Task: estimate the r2SCAN+U result for Co1 Mg2 O8 Ta2 (No. 15) (at 300 K).
Answer: median phonon MFP for thermal transport 37 nm, median group velocity vg of the heat carriers 2.7 km s⁻¹ and τ_median of heat-conducting phonons 13 ps